Simulation summary

r²SCAN run on CsGdP4O12 (space group P2_1/c), calculated at 300 K finished: cubic forces at classical thermal displacements percent of harmonic = 13, four phonon percent of heat carrying phonons scattering = 13, tunnelling percent of conductivity = 27
r²SCAN run on rock-salt scandium monosulphide (space group Fm-3m), calculated at 300 K finished: cubic forces at classical thermal displacements percent of harmonic = 18, four phonon percent of heat carrying phonons scattering = 41, tunnelling percent of conductivity = 0.00
r²SCAN run on FeB-type hafnium monosilicide, calculated at 600 K finished: cubic forces at classical thermal displacements percent of harmonic = 17, four phonon percent of heat carrying phonons scattering = 16, tunnelling percent of conductivity = 0.00
r²SCAN run on Eu2MgSi2O7 (space group P-42_1m), calculated at 600 K finished: cubic forces at classical thermal displacements percent of harmonic = 21, four phonon percent of heat carrying phonons scattering = 16, tunnelling percent of conductivity = 40
r2SCAN+rVV10 run on Mg2Ga2SeS4 (space group P-3m1), calculated at 300 K finished: cubic forces at classical thermal displacements percent of harmonic = 19, four phonon percent of heat carrying phonons scattering = 6, tunnelling percent of conductivity = 2
r²SCAN run on Sr2CuO2F2 (space group I4/mmm), calculated at 300 K finished: cubic forces at classical thermal displacements percent of harmonic = 20, four phonon percent of heat carrying phonons scattering = 7, tunnelling percent of conductivity = 4
r2SCAN+U run on LaCrTeO6 (space group P-31c), calculated at 300 K finished: cubic forces at classical thermal displacements percent of harmonic = 14, four phonon percent of heat carrying phonons scattering = 5, tunnelling percent of conductivity = 4
r²SCAN run on rhodium vanadium sulfide (Rh3VS4) (space group P-43m), calculated at 300 K finished: cubic forces at classical thermal displacements percent of harmonic = 19, four phonon percent of heat carrying phonons scattering = 14, tunnelling percent of conductivity = 5
r2SCAN+rVV10 run on Ba3Sr3As4P2 (space group P-62m), calculated at 300 K finished: cubic forces at classical thermal displacements percent of harmonic = 21, four phonon percent of heat carrying phonons scattering = 6, tunnelling percent of conductivity = 5
r²SCAN run on YScV2O8 (space group I-4m2), at 300 K finished: cubic forces at classical thermal displacements percent of harmonic = 14, four phonon percent of heat carrying phonons scattering = 15, tunnelling percent of conductivity = 24
r2SCAN+rVV10 run on Ba2GeTe2Se2 (space group P2_1/m), calculated at 300 K finished: cubic forces at classical thermal displacements percent of harmonic = 20, four phonon percent of heat carrying phonons scattering = 11, tunnelling percent of conductivity = 12
r²SCAN run on YSc(BO3)2 (space group R-3), calculated at 300 K finished: cubic forces at classical thermal displacements percent of harmonic = 14, four phonon percent of heat carrying phonons scattering = 4, tunnelling percent of conductivity = 4